Simulation summary

Within GGA-PBEsol, sodium lithium iodide (Na4LiI5) (#166) is found to have a unit cell volume (hexagonal axes) of 942.4 Å³ and a number of atoms in the cell of 30.

Within r²SCAN, BaSi4O9 (C2) is found to have a unit cell volume (Z = 2) of 318.1 Å³.

tantalum cobalt silicide (TaCoSi) (#63) was studied in MACE-MPA-0 (machine-learned potential), where its unit cell volume (Z = 4) equals 159.6 Å³.

Al3 Ga1 N3 P1 (#156) was studied in PET-OMAD-S (machine-learned potential), where its unit cell volume (8 atoms) equals 101.6 Å³.

copper cobalt chromium oxide (CuCoCrO4) (#91) was studied in r2SCAN+U, where its unit cell volume equals 287.0 Å³, its number of formula units Z equals 4 and its volume per atom equals 10.25 Å³.

Within r2SCAN+SOC, niobium iridium silicide (NbIrSi) (#62) is found to have a unit cell volume of 177.4 Å³ and a number of atoms in the cell of 12.

MgZn3Se4 (P3m1) was studied in GGA-PBEsol, where its unit cell volume equals 186.4 Å³ and its number of atoms in the cell equals 8.

Within PBE0, CaZnOS (P63mc) is found to have a unit cell volume (8 atoms) of 139.5 Å³ and a volume per atom of 17.44 Å³.

magnesium titanium vanadium nitride (Mg2Ti3VN6) (#13) was studied in r²SCAN, where its unit cell volume (Z = 2) equals 230.2 Å³.

Within r2SCAN+U, Sr3Mn2IrO9 (P-3m1) is found to have a unit cell volume (15 atoms) of 180.0 Å³.

W2Nb intermetallic (#65) was studied in r²SCAN, where its unit cell volume (Z = 4) equals 197.8 Å³ and its volume per atom equals 16.49 Å³.

Ta3Ru (P4/mmm) was studied in mBEEF, where its unit cell volume equals 65.04 Å³ and its number of atoms in the cell equals 4.